Computed values

compound, space group, system, functional, remark, result
La4FeCo2NiSi4, P-42m, "double counting: fixed, kelvin: 600", PBEsol+DMFT at 600 K with a fixed double counting, -, "magnetic-ion character at the poorer band edge in DMFT, set to 0 if gapless or if a wide band determines the gap 0.00 %"
silver bismuth telluride, R-3m, holes, r²SCAN+SOC, "The undoped crystal's own electrons and holes change the coefficient by 10 μV/K or more up to 10²⁰ per cm³ at 300 K, up to 10²⁰ at 600 K and up to 10²¹ at 900 K, and the second set's often at heavier doping and lower temperature too. Those values hang on the overlap, and on giving electrons and holes the same relaxation time. r2SCAN can close a real gap. HSE06 gives these bands a gap of 0.15 eV", thermoelectric power at 300 K and a carrier density of 1e+18 cm⁻³ 23 μV K⁻¹; thermoelectric power at 300 K and a carrier density of 1e+19 cm⁻³ 47 μV K⁻¹; thermoelectric power at 300 K and a carrier density of 1e+20 cm⁻³ 143 μV K⁻¹; thermoelectric power at 300 K and a carrier density of 1e+21 cm⁻³ 57 μV K⁻¹
intermetallic VNi2Pt2, C2/c, -, r²SCAN, -, Fermi-level DOS including spin-orbit effects 0.99 per eV per atom; cohesive energy per atom with spin-orbit coupling (SOC) 5.13 eV per atom
SrLaAgTeSe2, Cmcm, -, r²SCAN and r²SCAN+rVV10, -, highest LO frequency of the IR-active modes 192 cm-1